Calculated properties

crystal  symmetry  system  method  result  experiment
Fr3Be2F8  R-3m  -  r²SCAN  computed SOC-corrected band gap 0.00 eV  -
Y₂Ga₄ScAlN₈  #38  -  HSE06  E_onset (α = 10 μm⁻¹) 4.060 eV; reflectivity R(λ = 589 nm) 17.77 %; real part of the complex refractive index at 589 nm 2.458; 589 nm extinction coefficient 0.000; real part of the complex refractive index at 193 nm 2.719; 193 nm extinction coefficient 1.642  -
Ba₂RhIrIn₄  #38  -  r²SCAN  5d-projected local density of states at the Fermi level per eV per barium atom 0.30; 4d-projected local density of states at the Fermi level per eV per rhodium atom 0.41; 5d-projected local density of states at the Fermi level per eV per iridium atom 0.46; 5s-projected local density of states at the Fermi level per eV per indium atom 0.043; 5p-projected local density of states at the Fermi level per eV per indium atom 0.42  -
Na₅SiAs₃  #14  -  r²SCAN  elastic constant C46 1.0 GPa  -
Ho(SeO₃)Cl  #62  -  r²SCAN  hole Fröhlich parameter αh 7.06; mean energy of the longitudinal polar phonons 44 meV  -
Ni₂AuAl  #123  -  r²SCAN  electronic density of states near the Fermi level (within about 0.2 eV) 0.499 states/eV per atom; average band velocity magnitude at EF 4.899 10⁵ m/s  -
Rb₃EuSb₂O₆  #164  -  r²SCAN  volume per atom 20.7 Å³ per atom  -
AuPS₂  #8  -  LDA  lowest Γ-point phonon frequency excluding acoustic modes (imaginary reported as negative) 79.21 cm⁻¹  -
Zr4Ti2Ga3C3  C2/c  -  r²SCAN  average partial charge on zirconium by Bader partitioning 1.66 e; average partial charge on titanium by Bader partitioning 1.51 e; average partial charge on gallium by Bader partitioning -1.07 e; average partial charge on carbon by Bader partitioning -2.15 e  -
erbium hydroxide  #176  -  r²SCAN  electronic part of the relative permittivity (εel) 3.14; index of refraction 1.77; birefringence Δn 0.054; below-gap reflectance 0.078; electronic polarisability 5.78 Å³ per formula unit; highest polar LO phonon frequency 3804 cm⁻¹  -
Al₅C₃N  #194  -  r²SCAN  shear modulus 124 GPa; Young's modulus E 303 GPa; Poisson's ratio 0.22; density 3.08 g/cm³; incompressibility K 180 GPa; universal anisotropy index A^U 0.06  Al5C3N (P63mc): density 3.039 g/cm³ (X-ray density, X-ray diffraction)
Co(BF4)F  C2/c  -  r2SCAN+U  energy offset ΔE to the next same-spin valence band 0.00 eV  -
GeSeF  C2/m  -  r2SCAN+rVV10  EFG Vzz (Ge) 6.30 ×10²¹ V/m²; Ge-site field-gradient asymmetry parameter 0.95; Ge quadrupolar coupling constant CQ (absolute value) 29.8 MHz; highest nuclear quadrupole resonance frequency of germanium 4.59 MHz; EFG Vzz (Se) -43.2 ×10²¹ V/m²; Se-site field-gradient asymmetry parameter 0.37  -
TiNb₄O₅  #123  -  PBEsol with the coupling to phonons  linear specific heat coefficient 10.98 mJ/(mol K²)  -
SrCa₄S₅  #12  (1 0 0)-oriented surface, 11.6 Å thick film  PBEsol+D3(BJ)  computed minimum vertical band gap 1.465 eV  -
half-Heusler ScNiBi  -  -  r2SCAN with HSE06 band edges  p-type Fermi-level pinning energy relative to the valence band maximum -1.25 eV; n-type doping limit (E_CBM − EF) -0.59 eV  -